We ran LDA on triclinic Ni2Cu4Pt (#2) (remark: doubtful: it includes the strain energy of another functional's geometry) and found that its ΔE_mix vs. R-3 PtNi6 and R-3 PtCu6 is 4.332 meV atom⁻¹.